DFT (PBEsol) predicts that Be on the Sn site in α-tin monosulfide [Pnma] (1 in 16) has a substitution energy of -0.12 eV.
r²SCAN+rVV10 predicts that Os(0001) on a brookite-type TiO2(001) substrate (remark: this method failed a lab check: a work of adhesion's change between two substrates) has a work of separation of 1.48 J/m², a work of adhesion (at most twice the metal's surface energy) of 1.48 J/m² and a contact angle of 126 degrees.
r²SCAN+rVV10 gives the thallium rhenium chloride Tl2ReCl6 [Fm-3m] a mean field temperature of 37 K, a Curie Weiss temperature of -112 K, a magnon bandwidth of 13 meV and a fastest magnon speed of 9.5 km/s.
PET-OMAD-S+D3(BJ) (machine-learned potential) gives ordered AlSb0.25As0.75 [P21] a longitudinal speed of sound in a polycrystal of 5.067 km/s, a transverse speed of sound in a polycrystal of 2.820 km/s and an elastic Debye temperature of 336.7 K.
DFT (r2SCAN) predicts that La3ScMg2 [Cmmm] has a volume of 31.6 Å³ per atom.
hybrid DFT (HSE06) predicts that the Y-Sc-In compound Y2ScIn2 [Immm] has a density of states within about 0.2 eV of the Fermi level of 0.764 states/eV per atom.
DFT (r2SCAN) gives the Sc-Pt compound ScPt5 [Cmmm] a nearest neighbours (Sc–Pt) of 2.76 Å and a nearest neighbours (Pt–Pt) of 2.77 Å.
DFT (r2SCAN) gives the lithium iridium boride LiIrB [Fddd] a bulk modulus of 173 GPa.
HSE06 with spin–orbit coupling predicts that electrons in Ba4SeS3 [Cmmm] has a Seebeck coefficient at 900 K (doping 1e+18 per cm³) of -642 μV/K, a Seebeck coefficient at 900 K (doping 1e+19 per cm³) of -444 μV/K, a Seebeck coefficient at 900 K (doping 1e+20 per cm³) of -250 μV/K and a Seebeck coefficient at 900 K (doping 1e+21 per cm³) of -92 μV/K.
DFT (r2SCAN) gives Sc2PdGa2 [P4/mbm] a reflectance (450 nm) of 46 %, a reflectance (550 nm) of 53 %, a reflectance (633 nm) of 48 % and a reflectance (650 nm) of 48 %.
rMS-RPBEl gives L12 NbRu3 [Pm-3m] a volume of 14.5 Å³ per atom.
DFT (r2SCAN) gives the strontium palladium oxide SrPd4O8 [R-3m] (at 300 K) a median free path (heat carriers) of 25 nm, a median speed (heat carriers) of 2.7 km/s and a median lifetime (heat carriers) of 9.1 ps.
r²SCAN with HSE06 band edges predicts that a B vacancy in B2CaGeO6 [R-3] has a unpaired electrons (charge +2) of 1, a unpaired electrons (charge +1) of 0.00, a unpaired electrons (charge -1) of 2, a unpaired electrons (charge -2) of 1 and a unpaired electrons (charge -3) of 0.00.
HSE06 with spin–orbit coupling gives Ca2NSbZn [P4/mmm] a undoped Seebeck coefficient with scattering by density of states (300 K) of -7 μV/K, a undoped Seebeck coefficient with scattering by density of states (600 K) of -29 μV/K and a undoped Seebeck coefficient with scattering by density of states (900 K) of -35 μV/K.
r²SCAN with HSE06 band edges predicts that the Cu interstitial in zirconia [Pca21] (remark: further charges may be stable) has a transition level above valence band (+3/+2) of 0.81 eV, a transition level above valence band (+2/+1) of 2.02 eV, a transition level below conduction band (+2/+1) of 3.47 eV, a transition level above valence band (+1/-1) of 4.40 eV and a transition level below conduction band (+1/-1) of 1.09 eV.
DFT (r2SCAN) predicts that the zirconium germanide Zr5Ge4 [P41212] has a bulk modulus of 132 GPa.
DFT (r2SCAN) gives the Zr-Ag-In-Al compound ZrAgInAl [Pmmm] an elastic constant (C44) of 64.5 GPa, an elastic constant (C55) of 66.2 GPa and an elastic constant (C66) of 69.5 GPa.
hybrid DFT (HSE06) predicts that Ga4AlAs3N2 [C2] has a lowest optical phonon at the zone centre (negative if imaginary) of 109.4 cm⁻¹.
r²SCAN+rVV10 predicts that CuC3H6S3I [P-1] has a mean electron effective mass of 5.90 electron masses.
r²SCAN+rVV10 predicts that BaSrAs2 [Cm] has a nearest neighbours (As–As) of 2.50 Å, a nearest neighbours (Ba–As) of 3.15 Å and a nearest neighbours (Sr–As) of 3.15 Å.
r²SCAN+rVV10 predicts that tetragonal double perovskite AgAuCl6Cs2 (at 300 K) has a lattice thermal conductivity (a) of 0.56 W/(m K), a lattice thermal conductivity (b) of 0.56 W/(m K) and a lattice thermal conductivity (c) of 0.44 W/(m K).
DFT (r2SCAN) gives the V-Rh-Pt compound V4Rh4Pt5 [I4/m] a nearest neighbours (V–Rh) of 2.57 Å, a nearest neighbours (V–Pt) of 2.59 Å and a nearest neighbours (Pt–Pt) of 2.75 Å.
DFT (r2SCAN) predicts that the Mg-V-Ni compound MgVNi2 [P4/mmm] has a reflectance (450 nm) of 53 %, a reflectance (550 nm) of 54 %, a reflectance (633 nm) of 52 % and a reflectance (650 nm) of 52 %.
DFT (r2SCAN) gives MgS2SeTe2Zn4 [Cm] a volume of 24.3 Å³ per atom.
DFT (r2SCAN) gives the Y-Zn-Sn compound YZn2Sn [P4/mmm] a resistivity times mean free path along worst axis of 15.4 ×10⁻¹⁶ Ω m².
DFT (r2SCAN) gives the Mg-Rh-Au compound Mg2RhAu6 [C2/m] a formation energy of -0.33 eV per atom.
DFT (r2SCAN) predicts that the gadolinium yttrium oxide Gd3YO6 [Cmc21] (remark: has imaginary modes) has a most imaginary phonon frequency of -37 cm-1, a highest phonon frequency of 635 cm-1 and a highest longitudinal phonon frequency at gamma of 624 cm-1.
SCAN predicts that Mg3O2Se4Zn3 [R32] has a formation energy of -1.07 eV per atom.
DFT (r2SCAN) predicts that ordered RuAl0.75In2.25 [P1] (-1.2% biaxial strain in the (001) plane) has a lowest optical phonon at the zone centre (negative if imaginary) of 44.99 cm⁻¹.
MACE-MPA-0 (machine-learned potential) predicts that the Nb-Pt compound Nb7Pt [I4/mmm] has a lowest optical phonon at the zone centre (negative if imaginary) of 96.76 cm⁻¹.
r²SCAN+rVV10 predicts that AsSn2Te3Y6 [C2/m] has a resistivity times mean free path along worst axis of 47.1 ×10⁻¹⁶ Ω m².
DFT (r2SCAN) predicts that C2GeZr3 [P63/mmc] has an interband ε2 (3 eV) of 14 and an interband ε2 (5 eV) of 9.1.